r2SCAN+U gives the francium scandium chromium oxide FrScCr2O8 (P-3) a main component Vzz of the EFG tensor at Fr of -2.54 ×10²¹ V/m², a Fr quadrupolar asymmetry parameter ηQ of 0.00, a main component Vzz of the EFG tensor at Sc of -0.54 ×10²¹ V/m², a Sc quadrupolar asymmetry parameter ηQ of 0.00, a magnitude of CQ(Sc) of 2.85 MHz and a highest pure quadrupole resonance frequency of scandium of 0.611 MHz.
r2SCAN+rVV10 gives Ag(001) on PbO(001) (litharge structure) an interfacial distance of 2.76 Å.
HSE predicts that the (001) surface of Sr2CaTeO6 (P21/c) (ending in O over 2 Sr, from the bulk band edges) has an E_vac − E_VBM of 5.6 eV.
r2SCAN with HSE06 band edges gives N_{O} in erbium pyrogermanate (Er2Ge2O7) (site 8b at 0.06 0.66 0.18) a ZPL energy for electron capture by the 0 charge state of 3.25 eV, a Franck–Condon relaxation energy on electron trapping by the 0 charge state of 1.29 eV, a mean phonon energy ħω for electron capture at q = 0 of 53 meV, a lower-bound Huang-Rhys factor for capture of an electron by the defect with charge 0 of 24.2 and a PL peak position for radiative electron capture by the 0 charge state of 1.96 eV.
r²SCAN gives intermetallic TiRhIrZn (F-43m) a bare conduction-electron plasma energy Ep of 2.19 eV, a lowest plasmon energy of 15.02 eV, a solar absorptance at zero transmittance of 44 %, a daylight transmission at 10 nm thickness of 24 % and a mean imaginary part of the interband dielectric function from 800 to 2500 nm of 43.
r²SCAN predicts that the lithium tin fluoride Li2SnF6 (P4_2/mnm) has a cell volume per atom of 11 A^3/atom.
r²SCAN predicts that a self-trapped hole in Zn3O(SO4)2 (P2_1/m) has a trapping energy of 0.58 eV, an Et − Ev of 2.06 eV and a distortion energy E_dist of 1.48 eV.
r2SCAN+rVV10 gives the niobium nickel selenide NbNiSe5 (Cmcm) a Re εr at 633 nm wavelength of 1.4 and an imaginary part of the dielectric function at 633 nm of 16.
r2SCAN+rVV10 predicts that MgZn3O4 (Pmn21) has a cell volume per atom of 12 A^3/atom.
r²SCAN gives CsCl-type CsBr (Pm-3m) a calculated electronic band gap of 5.2 eV. In the lab, it shows a band gap of 7.3 eV (CsCl type, mostly low-temperature values).
r2SCAN+rVV10 shifted to the HSE06 gap gives Ca2SbAt (R-3m) a n(0) of 2.62, a high-frequency dielectric constant of 6.87, a refractive index at 589 nm of 3.27, a birefringence Δn at long wavelengths of 0.029, a birefringence at 589 nm of 0.305 and a photon energy hν at the 1 per micron onset of direct absorption of 2.02 eV.
HSE gives the potassium protactinium tin telluride K3PaSn2Te6 (C2/m) a calculated minimum direct energy gap of 1.63 eV, a calculated Eg (with SOC) of 1.42 eV and a calculated minimum direct band gap with spin-orbit coupling of 1.47 eV.